DFT results

r²SCAN gives Co2SiZr [Cmcm] an energy above hull of 69 meV/atom, a cohesive energy of 5.52 eV/atom and a density of 7.12 g/cm³.